Simulation summary

Task: estimate the r²SCAN+U+rVV10 result for RbAg2MoBr8 in P-1.
Answer: magnetic moment 2.27 μB/formula unit

Task: estimate the r²SCAN result for VBa6O8 in Fm-3m (remark: the magnetic order is undecided).
Answer: magnetic moment 0.00 μB/formula unit

Task: estimate the r²SCAN result for Ga2CuRh in Cmme.
Answer: magnetic moment 0.00 μB/formula unit

Q: What does r²SCAN give for AgPd8Ni2 in C2/m?
A: The magnetic moment is 4.41 μB/formula unit.

Task: estimate the r²SCAN+rVV10 result for InCsBr4 in Ama2.
Answer: magnetic moment 0.00 μB/formula unit

Q: What does EV93 give for Ba6Os2N6O in R-3?
A: The magnetic moment is 2.00 μB/formula unit.

Task: estimate the r²SCAN result for TcMoFeBa3O9 in P4mm.
Answer: magnetic moment 0.46 μB/formula unit

Task: estimate the r²SCAN result for TaAlCa2O6 in R-3.
Answer: magnetic moment 0.00 μB/formula unit

Task: estimate the GGA-PBEsol result for AlAuRuMn in F-43m (remark: another spin order may be lower).
Answer: magnetic moment 4.17 μB/formula unit

Q: What does r²SCAN+U give for Ba3Fe2WO9 in P63mc?
A: The magnetic moment is 0.00 μB/formula unit.

Task: estimate the r²SCAN result for NbCuS2 in P63mc.
Answer: magnetic moment 0.00 μB/formula unit

Task: estimate the DFT-LDA result for Al2CuSe4 in I-4.
Answer: magnetic moment 0.00 μB/formula unit

Task: estimate the HISS result for FeRbCs2F6 in Fm-3m (remark: other calculations of this phase find no net moment).
Answer: magnetic moment 5.0 μB/formula unit

Q: What does r²SCAN give for CeKGeSe4 in P21 (remark: the magnetic order is undecided)?
A: The magnetic moment is 1.00 μB/formula unit.

Task: estimate the GGA-PBEsol result for Y2MoWO8 in C2 (remark: another spin order may be lower).
Answer: magnetic moment 1.83 μB/formula unit

Task: estimate the HSE result for Ni2PdPtMn2 in P4/mmm (remark: another spin order may be lower).
Answer: magnetic moment 10.86 μB/formula unit

Q: What does r²SCANh give for HoSCl in Pmmn (remark: another spin order may be lower)?
A: The magnetic moment is 4.00 μB/formula unit.

Q: What does r²SCAN give for VFeIr2 in Pmmm (remark: doubtful; another spin order may be lower)?
A: The magnetic moment is 2.80 μB/formula unit.

Q: What does r²SCAN+rVV10 give for ZnCaC4 in P6/mmm?
A: The magnetic moment is 0.00 μB/formula unit.

Q: What does HSE06+D3 give for AlAgPo2 in I-42d?
A: The magnetic moment is 0.00 μB/formula unit.

Task: estimate the AM05 result for NiCu in R-3m (remark: other calculations of this phase find no net moment).
Answer: magnetic moment 0.51 μB/formula unit

Q: What does BEEF-vdW give for Cu2Fe3Ho in P6/mmm (remark: another spin order may be lower)?
A: The magnetic moment is 10.57 μB/formula unit.

Task: estimate the r²SCAN+rVV10 result for UCs2F7 in P21/c (remark: the magnetic order is undecided).
Answer: magnetic moment 1.0 μB/formula unit

Q: What does PBEsol+SOC give for Al3Co4Ge in P4/mmm (remark: another spin order may be lower)?
A: The magnetic moment is 1.21 μB/formula unit.